{"formula": "chalcopyrite FeCuS2", "xc": "r2SCANh", "cell volume [Å³]": 292.0, "number of atoms in the cell": 16, "volume per atom [Å³]": 18.25}
{"formula": "lithium bismuth oxide Li3BiO4", "sg": "P2/c, No. 13", "xc": "r2SCAN", "cell volume [Å³]": 163.4, "number of atoms in the cell": 16}
{"formula": "Co8Ag intermetallic", "sg": "I4/mmm, No. 139", "xc": "PBEsol", "cell volume [Å³]": 203.1, "number of atoms in the cell": 18}
{"formula": "CsGaP", "sg": "C2/m", "xc": "r2SCAN+rVV10", "cell volume (Z = 12) [Å³]": 1273}
{"formula": "vanadium iridium nitride V3IrN", "sg": "Pm-3m, No. 221", "xc": "BEEF-vdW", "cell volume (Z = 1) [Å³]": 60.31, "volume per atom [Å³]": 12.06}
{"formula": "V4Mo3Rh intermetallic", "sg": "P4/mmm, No. 123", "xc": "r2SCAN", "cell volume [Å³]": 113.6, "number of atoms in the cell": 8}
{"formula": "Ru2RhCo2Al5 intermetallic", "sg": "Pm, No. 6", "xc": "r2SCAN", "cell volume (10 atoms) [Å³]": 125.1, "volume per atom [Å³]": 12.51}
{"formula": "barium hafnium niobium oxide Ba2HfNbO6", "sg": "Fm-3m, No. 225", "xc": "PET-OMAD-S (machine-learned potential)", "cell volume [Å³]": 557.6, "number of atoms in the cell": 40}
{"formula": "B2 VRu", "sg": "Pm-3m", "xc": "r2SCAN", "cell volume (Z = 1) [Å³]": 26.74, "volume per atom [Å³]": 13.37}
{"formula": "Cu3VTe4", "sg": "P3m1", "xc": "r2SCAN+rVV10", "cell volume [Å³]": 192.5, "number of formula units Z": 1}
{"formula": "GaSbP2", "sg": "P-4m2", "xc": "MACE-MPA-0 (machine-learned potential)", "cell volume (Z = 1) [Å³]": 98.67}
{"formula": "RbNa2O(OH)", "sg": "I4mm", "xc": "r2SCAN", "cell volume [Å³]": 169.7, "number of formula units Z": 2, "volume per atom [Å³]": 14.14}